Calculated properties

1. amorphous Ge27As23Se44S6: r2SCAN+rVV10 (remark: a learned potential made the glass) mean Born charge (As) 0.41 e, mean Born charge (Ge) 2.21 e, mean Born charge (S) -1.71 e, mean Born charge (Se) -1.37 e
2. GaB3N3As in R3m: LDA density of states within about 0.2 eV of the Fermi level 0.067 states/eV per atom